Simulation summary

Crystal & Symmetry & Functional & Result \\
\hline
Ra$_2$BiTaO$_6$ & No. 8 & HSE06 & unit cell volume (Z = 4) 661.6 Å³ \\
IrS$_2$ & No. 62 & HSE06 & unit cell volume 396.5 Å³; number of formula units Z 8 \\
ScTe$_2$ & No. 164 & r2SCAN+D4 & unit cell volume 91.44 Å³; number of formula units Z 1 \\
Li$_2$Ba$_4$Cd$_3$As$_6$ & No. 63 & r2SCAN & unit cell volume (Z = 4) 1629 Å³; volume per atom 27.15 Å³ \\